Within HSE06+SOC, mobile holes (h⁺) in monoclinic Al₄BaO₇ (space group C2/c) is found to have a S (600 K, doping 1e+18 cm⁻³) of 711 μV/K, a S (600 K, doping 1e+19 cm⁻³) of 512 μV/K, a S (600 K, doping 1e+20 cm⁻³) of 312 μV/K and a S (600 K, doping 1e+21 cm⁻³) of 99 μV/K. Mobile holes (h⁺) in orthorhombic Ti₄ZrPb₅O₁₅ (space group Cmm2) was studied in r2SCAN+SOC, where its S (600 K, doping 1e+18 cm⁻³) equals 576 μV/K, its S (600 K, doping 1e+19 cm⁻³) equals 378 μV/K, its S (600 K, doping 1e+20 cm⁻³) equals 191 μV/K and its S (600 K, doping 1e+21 cm⁻³) equals 57 μV/K. N-type carriers in monoclinic Ga₄Y₂Sr₆O₁₅ (space group C2) was studied in HSE06+SOC, where its S (600 K, doping 1e+18 cm⁻³) equals -469 μV/K, its S (600 K, doping 1e+19 cm⁻³) equals -274 μV/K and its S (600 K, doping 1e+20 cm⁻³) equals -107 μV/K. Holes in TbIrSi3 (space group I4mm) was studied in r2SCAN+SOC (remark: The undoped crystal's own electrons and holes change the coefficient by 10 μV/K or more up to 10²¹ per cm³ at 300 K, up to 10²¹ at 600 K and up to 10²¹ at 900 K, and the second set's often at heavier doping and lower temperature too. Those values hang on the overlap, and on giving electrons and holes the same relaxation time. In the DFT code and without spin-orbit coupling, HSE06 gives these bands no gap), where its S (600 K, doping 1e+18 cm⁻³) equals 4 μV/K, its S (600 K, doping 1e+19 cm⁻³) equals 4 μV/K, its S (600 K, doping 1e+20 cm⁻³) equals 4 μV/K and its S (600 K, doping 1e+21 cm⁻³) equals 5 μV/K. Mobile holes (h⁺) in orthorhombic CdBa₂As₂ (space group Cmc2₁) was studied in HSE06+SOC, where its S (600 K, doping 1e+18 cm⁻³) equals 537 μV/K, its S (600 K, doping 1e+19 cm⁻³) equals 344 μV/K, its S (600 K, doping 1e+20 cm⁻³) equals 180 μV/K and its S (600 K, doping 1e+21 cm⁻³) equals 70 μV/K. Within r2SCAN+SOC, n-type carriers in orthorhombic BiZnBa₂Sb (space group Cmc2₁) (remark: The undoped crystal's own electrons and holes change the coefficient by 10 μV/K or more up to 10¹⁹ per cm³ at 600 K and up to 10¹⁹ at 900 K, and the second set's often at heavier doping and lower temperature too. Those values hang on the gap, and on giving electrons and holes the same relaxation time. r2SCAN usually makes a gap too narrow. HSE06 gives these bands a gap of 0.25 eV) is found to have a S (600 K, doping 1e+18 cm⁻³) of -89 μV/K, a S (600 K, doping 1e+19 cm⁻³) of -181 μV/K and a S (600 K, doping 1e+20 cm⁻³) of -123 μV/K. Within r2SCAN+SOC, n-type carriers in tetragonal Hf₃GeO₈ (space group I4̄2m) is found to have a S (600 K, doping 1e+18 cm⁻³) of -774 μV/K, a S (600 K, doping 1e+19 cm⁻³) of -576 μV/K, a S (600 K, doping 1e+20 cm⁻³) of -379 μV/K and a S (600 K, doping 1e+21 cm⁻³) of -192 μV/K. N-type carriers in double perovskite HoBa₂SbO₆ was studied in HSE06, where its S (600 K, doping 1e+18 cm⁻³) equals -458 μV/K, its S (600 K, doping 1e+19 cm⁻³) equals -264 μV/K and its S (600 K, doping 1e+20 cm⁻³) equals -103 μV/K. N-type carriers in orthorhombic YK₂F₅ (space group Pnma) was studied in r2SCAN+SOC, where its S (600 K, doping 1e+18 cm⁻³) equals -507 μV/K, its S (600 K, doping 1e+19 cm⁻³) equals -311 μV/K and its S (600 K, doping 1e+20 cm⁻³) equals -135 μV/K. N-type carriers in monoclinic TaMg₂N₃ (space group C2/c) was studied in r2SCAN+SOC, where its S (600 K, doping 1e+18 cm⁻³) equals -603 μV/K, its S (600 K, doping 1e+19 cm⁻³) equals -405 μV/K, its S (600 K, doping 1e+20 cm⁻³) equals -215 μV/K and its S (600 K, doping 1e+21 cm⁻³) equals -72 μV/K. Within r2SCAN+SOC, mobile holes (h⁺) in tetragonal CaSrO₂ (space group I4₁/amd) is found to have a S (600 K, doping 1e+18 cm⁻³) of 843 μV/K, a S (600 K, doping 1e+19 cm⁻³) of 645 μV/K, a S (600 K, doping 1e+20 cm⁻³) of 448 μV/K and a S (600 K, doping 1e+21 cm⁻³) of 258 μV/K. Within HSE06+SOC, holes in BPSe4 (space group I-4) is found to have a S (600 K, doping 1e+18 cm⁻³) of 507 μV/K, a S (600 K, doping 1e+19 cm⁻³) of 312 μV/K, a S (600 K, doping 1e+20 cm⁻³) of 146 μV/K and a S (600 K, doping 1e+21 cm⁻³) of 95 μV/K. Within r2SCAN+SOC, mobile holes (h⁺) in hexagonal ZnTe (space group P6₄22) (remark: The undoped crystal's own electrons and holes change the coefficient by 10 μV/K or more up to 10¹⁸ per cm³ at 900 K, and the second set's often at heavier doping and lower temperature too. Those values hang on the gap, and on giving electrons and holes the same relaxation time. r2SCAN usually makes a gap too narrow. HSE06 gives these bands a gap of 1.28 eV) is found to have a S (600 K, doping 1e+18 cm⁻³) of 525 μV/K, a S (600 K, doping 1e+19 cm⁻³) of 328 μV/K and a S (600 K, doping 1e+20 cm⁻³) of 148 μV/K. Within HSE06+SOC, holes in BaPb (space group Cmcm) is found to have a S (600 K, doping 1e+18 cm⁻³) of -12 μV/K, a S (600 K, doping 1e+19 cm⁻³) of -12 μV/K, a S (600 K, doping 1e+20 cm⁻³) of -11 μV/K and a S (600 K, doping 1e+21 cm⁻³) of -1 μV/K. Electrons in Hg3TeS2 (space group Cc) was studied in r2SCAN+SOC (remark: The undoped crystal's own electrons and holes change the coefficient by 10 μV/K or more up to 10¹⁸ per cm³ at 300 K, up to 10¹⁹ at 600 K and up to 10¹⁹ at 900 K, and the second set's often at heavier doping and lower temperature too. Those values hang on the gap, and on giving electrons and holes the same relaxation time. r2SCAN usually makes a gap too narrow), where its S (600 K, doping 1e+18 cm⁻³) equals -63 μV/K and its S (600 K, doping 1e+19 cm⁻³) equals -82 μV/K. Mobile holes (h⁺) in rhombohedral Ba₂NBr (space group R3̄m) was studied in r2SCAN+SOC (remark: The undoped crystal's own electrons and holes change the coefficient by 10 μV/K or more up to 10¹⁸ per cm³ at 900 K, and the second set's often at heavier doping and lower temperature too. Those values hang on the gap, and on giving electrons and holes the same relaxation time. r2SCAN usually makes a gap too narrow. HSE06 gives these bands a gap of 1.90 eV), where its S (600 K, doping 1e+18 cm⁻³) equals 771 μV/K, its S (600 K, doping 1e+19 cm⁻³) equals 573 μV/K, its S (600 K, doping 1e+20 cm⁻³) equals 375 μV/K and its S (600 K, doping 1e+21 cm⁻³) equals 183 μV/K. Mobile holes (h⁺) in tetragonal BeAg₂SiSe₄ (space group I4̄) was studied in r2SCAN+SOC, where its S (600 K, doping 1e+18 cm⁻³) equals 752 μV/K, its S (600 K, doping 1e+19 cm⁻³) equals 554 μV/K, its S (600 K, doping 1e+20 cm⁻³) equals 358 μV/K and its S (600 K, doping 1e+21 cm⁻³) equals 171 μV/K. Within r2SCAN+SOC, electrons in Y3NbO7 (space group C2221) is found to have a S (600 K, doping 1e+18 cm⁻³) of -698 μV/K, a S (600 K, doping 1e+19 cm⁻³) of -500 μV/K, a S (600 K, doping 1e+20 cm⁻³) of -306 μV/K and a S (600 K, doping 1e+21 cm⁻³) of -132 μV/K. Electrons in CaPtP (space group Pmc21) was studied in r2SCAN+SOC (remark: The undoped crystal's own electrons and holes change the coefficient by 10 μV/K or more up to 10²⁰ per cm³ at 300 K, up to 10²⁰ at 600 K and up to 10²¹ at 900 K, and the second set's often at heavier doping and lower temperature too. Those values hang on the overlap, and on giving electrons and holes the same relaxation time. r2SCAN can close a real gap. HSE06 gives these bands no gap), where its S (600 K, doping 1e+18 cm⁻³) equals -33 μV/K, its S (600 K, doping 1e+19 cm⁻³) equals -35 μV/K, its S (600 K, doping 1e+20 cm⁻³) equals -54 μV/K and its S (600 K, doping 1e+21 cm⁻³) equals -86 μV/K. Mobile holes (h⁺) in orthorhombic SnSr₂SeS₃ (space group Ama2) was studied in HSE06+SOC, where its S (600 K, doping 1e+18 cm⁻³) equals 677 μV/K, its S (600 K, doping 1e+19 cm⁻³) equals 479 μV/K, its S (600 K, doping 1e+20 cm⁻³) equals 284 μV/K and its S (600 K, doping 1e+21 cm⁻³) equals 106 μV/K. N-type carriers in tetragonal InHg₂AgS₄ (space group I4̄2m) was studied in r2SCAN+SOC (remark: The undoped crystal's own electrons and holes change the coefficient by 10 μV/K or more up to 10¹⁸ per cm³ at 600 K and up to 10¹⁹ at 900 K, and the second set's often at heavier doping and lower temperature too. Those values hang on the gap, and on giving electrons and holes the same relaxation time. r2SCAN usually makes a gap too narrow. HSE06 gives these bands a gap of 0.90 eV), where its S (600 K, doping 1e+18 cm⁻³) equals -185 μV/K and its S (600 K, doping 1e+19 cm⁻³) equals -105 μV/K. Within r2SCAN+SOC, n-type carriers in orthorhombic Ba₅Sb₄ (space group Cmce) (remark: The undoped crystal's own electrons and holes change the coefficient by 10 μV/K or more up to 10¹⁹ per cm³ at 600 K and up to 10²⁰ at 900 K, and the second set's often at heavier doping and lower temperature too. Those values, of which some even have their sign reversed, hang on the gap, and on giving electrons and holes the same relaxation time. r2SCAN usually makes a gap too narrow. HSE06 gives these bands a gap of 0.69 eV) is found to have a S (600 K, doping 1e+18 cm⁻³) of 82 μV/K, a S (600 K, doping 1e+19 cm⁻³) of -351 μV/K, a S (600 K, doping 1e+20 cm⁻³) of -362 μV/K and a S (600 K, doping 1e+21 cm⁻³) of -161 μV/K. Within HSE06+SOC, mobile holes (h⁺) in monoclinic Zn₃MgF₈ (space group Cm) is found to have a S (600 K, doping 1e+18 cm⁻³) of 759 μV/K, a S (600 K, doping 1e+19 cm⁻³) of 560 μV/K, a S (600 K, doping 1e+20 cm⁻³) of 362 μV/K and a S (600 K, doping 1e+21 cm⁻³) of 166 μV/K. Within HSE06+SOC, holes in HgIn4P4S (space group R3m) is found to have a S (600 K, doping 1e+18 cm⁻³) of 576 μV/K, a S (600 K, doping 1e+19 cm⁻³) of 381 μV/K, a S (600 K, doping 1e+20 cm⁻³) of 204 μV/K and a S (600 K, doping 1e+21 cm⁻³) of 82 μV/K.